Simulation summary

According to DFT (r2SCAN), Hf5As4 (hafnium arsenide) (space group Cmce) has a magnetic moment of 0.00 μB/formula unit. According to DFT (r2SCAN), half-Heusler NbCoSb has a magnetic moment of 1.0 μB per formula unit.